With PET-OMAD-S (machine-learned potential), we obtain for CuAg3Hg2Sn2S4Se4 (P1) a unit cell volume (16 atoms) of 394.8 Å³.
With PBEsol, we obtain for RbKO (F4̄3m, #216) a volume of the unit cell (Z = 4) of 279.0 Å³.
Calculations on Cd₃P₂O₈ (P1̄, #2) with MACE-MPA-0 (machine-learned potential) yield a unit cell volume of 181.5 Å³, a number of atoms in the cell of 13 and a volume per atom of 13.96 Å³.
Calculations on CdCo2O4 (Fd-3m) with PET-OMat-S (machine-learned potential) yield a volume of the unit cell (56 atoms) of 601.3 Å³ and a volume per atom of 10.74 Å³.
With SCAN, we obtain for K₂ZnO₂ (Immm, #71) a volume of the unit cell (Z = 2) of 174.0 Å³ and a volume per atom of 17.40 Å³.
Calculations on NaScF4 (P-6) with PET-OMat-S (machine-learned potential) yield a unit cell volume of 198.6 Å³, a number of formula units Z of 3 and a volume per atom of 11.03 Å³.
With r2SCAN, we obtain for MgInN (P-3m1) a cell volume of 100.7 Å³, a number of atoms in the cell of 6 and a volume per atom of 16.78 Å³.
Calculations on TaZr₂SnSe₃S₅ (P3m1, #156) with PBE+D3(BJ) yield a volume of the conventional unit cell of 261.6 Å³, a number of formula units Z of 1 and a volume per atom of 21.80 Å³.
With r²SCAN+rVV10, we obtain for PtSe4 (P21/c) a volume of the conventional unit cell of 228.1 Å³, a number of formula units Z of 2 and a volume per atom of 22.81 Å³.
Calculations on ZnTa2O6 (P42/mnm) with PET-OMat-S (machine-learned potential) yield a unit cell volume of 213.6 Å³, a number of atoms in the cell of 18 and a volume per atom of 11.87 Å³.
With r2SCAN, we obtain for CsDyMo₂O₈ (P2/c, #13) a conventional cell volume (24 atoms) of 387.6 Å³ and a volume per atom of 16.15 Å³.
Calculations on VNiSi3 (Cmmm) with PBEsol yield a unit cell volume of 273.3 Å³ and a number of atoms in the cell of 20.
Calculations on HfVO₄ (P2/c, #13) with r²SCAN+U yield a volume of the unit cell of 123.4 Å³, a number of atoms in the cell of 12 and a volume per atom of 10.28 Å³.
Calculations on ScInGa₂O₆ (P3̄m1, #164) with r2SCAN yield a unit cell volume (10 atoms) of 112.5 Å³ and a volume per atom of 11.25 Å³.
Calculations on TiTa₃C₄ (Pmmm, #47) with PET-OMat-S (machine-learned potential) yield a cell volume (Z = 1) of 88.05 Å³.
With PBEsol, we obtain for BaSrPd₂Zn₂ (P3̄m1, #164) a volume of the unit cell (6 atoms) of 145.4 Å³.
With r²SCAN+rVV10, we obtain for Ti₂S₂SeTe (P3m1, #156) a unit cell volume of 130.9 Å³ and a number of formula units Z of 1.
With r²SCAN+U, we obtain for cubic perovskite thallium manganese trichloride a volume of the conventional unit cell of 127.1 Å³, a number of atoms in the cell of 5 and a volume per atom of 25.42 Å³.
Calculations on HfMoN₂ (Pnma, #62) with PET-OMAD-S (machine-learned potential) yield a unit-cell volume (16 atoms) of 170.1 Å³.
With r²SCAN+rVV10, we obtain for La₂PS (Pmmn, #59) a unit cell volume (8 atoms) of 211.7 Å³.
Calculations on PdAuAgIn (F4̄3m, #216) with LDA yield a cell volume (Z = 4) of 264.7 Å³.
Calculations on rocksalt baria (Fm3̄m, #225) with r2SCAN yield a volume of the conventional unit cell (8 atoms) of 170.5 Å³ and a volume per atom of 21.31 Å³.
Calculations on KTi5As6 (R-3m) with r2SCAN yield a cell volume (hexagonal axes) of 700.2 Å³ and a number of atoms in the cell of 36.
With HSE06, we obtain for Y₆P₃TeS₂ (C2/m, #12) a conventional cell volume of 556.0 Å³ and a number of atoms in the cell of 24.
With HISS, we obtain for BaCaAuAg (F4̄3m, #216) a cell volume of 483.0 Å³ and a number of atoms in the cell of 16.
With EAM (force field), we obtain for Mg₇Ta (Fm3̄m, #225) a conventional cell volume (32 atoms) of 700.0 Å³.
With PBEsol, we obtain for ZnInGeAs₃ (Cm, #8) a unit cell volume (12 atoms) of 290.7 Å³.
Calculations on In₂ZrCl₆ (P3̄m1, #164) with SCAN yield a volume of the conventional unit cell (Z = 1) of 254.5 Å³.
With HSEsol, we obtain for Pb₇Ga₁₆SnTe₁₆Se₁₆ (C2, #5) a volume of the unit cell (Z = 2) of 3221 Å³ and a volume per atom of 28.76 Å³.
With r²SCAN+U, we obtain for RaCoPoO6 (C2) a unit cell volume of 283.9 Å³ and a number of formula units Z of 2.
Calculations on CsMg₄Bi₃ (P4/mmm, #123) with r²SCAN+SOC yield a cell volume of 271.2 Å³, a number of atoms in the cell of 8 and a volume per atom of 33.90 Å³.
Calculations on TlMnF₄ (C2/c, #15) with r²SCAN+U yield a unit cell volume (24 atoms) of 362.6 Å³.